Calculated properties

formula	space group	case	functional	result
Y2Ni2Pt5Zn	P4/mbm, #127	-	DFT-r2SCAN	E_f -0.83 eV atom⁻¹
LiAgPd2F8	Cmmm, #65	-	DFT-r2SCAN	mean atoms-in-molecules (AIM) charge on Li 0.93 e; mean atoms-in-molecules (AIM) charge on Ag 0.99 e; mean atoms-in-molecules (AIM) charge on Pd 1.57 e; mean atoms-in-molecules (AIM) charge on F -0.63 e
KAlTe2	P4_2/m, #84	ε_biax = +3% in the (001) plane	DFT-HSE06	calculated bandgap energy 2.82 eV
Sc4CSb2	I4/mmm, #139	-	DFT-r2SCAN	unsigned on-site spin magnetic moment (Sc, w/ SOC) 0.16 Bohr magnetons; net spin moment with SOC 1.27 μB per formula unit
CaPt(BO3)2	R-3	-	DFT-r2SCAN	√⟨u²⟩ per Cartesian component for Ca at 0 K 0.047 angstrom; √⟨u²⟩ per Cartesian component for Pt at 0 K 0.025 angstrom; √⟨u²⟩ per Cartesian component for B at 0 K 0.051 angstrom; √⟨u²⟩ per Cartesian component for O at 0 K 0.054 angstrom
Ag2SnTeSe2	Cmc2_1, #36	silver vacancy defect (Vac_Ag)	DD-RSH-CAM	acceptor ionization energy (0/-) 0.07 eV; charge-state transition level (0/-) under the CBM 0.91 eV
Zr2MoO4(PO4)2	Pbcn, #60	-	DFT-r2SCAN	upper limit of the phonon spectrum 1217 cm-1; frequency of the uppermost LO branch as q → 0 1217 cm-1; mean phonon frequency 457 cm-1; TD derived from the average phonon frequency 877 K; widest phononic band gap 166 cm-1; zero-point energy (ZPE) 85.0 meV atom⁻¹
Mg2Ir5B2P	P4/mbm	-	DFT-r2SCAN	ε′(633 nm) 6.5; ε2 at 633 nm 17
Zr2Ti2SbAs	I4mm, #107	-	DFT-r2SCAN	Sb quadrupolar coupling constant CQ (absolute value) 51.8 MHz; frequency of the uppermost Sb NQR line 15.5 MHz; principal component of the electric field gradient at the arsenic site -0.67 ×10²¹ V/m²; arsenic electric field gradient (EFG) asymmetry parameter 0.00; As quadrupolar coupling constant CQ (absolute value) 5.01 MHz; frequency of the uppermost As NQR line 2.50 MHz
Sc8ThGe2S8	C2, #5	(10-1) surface	DFT-r2SCAN	E_surf 0.68 J/m2
TaBS	P-3m1, #164	-	DFT-r2SCAN	bulk elastic modulus 58 GPa
VPd3Pt4	I4/mmm, #139	-	DFT-r2SCAN	average Bader volume per V atom 9.0 Å³; average Bader volume per Pd atom 14.2 Å³; average Bader volume per Pt atom 16.7 Å³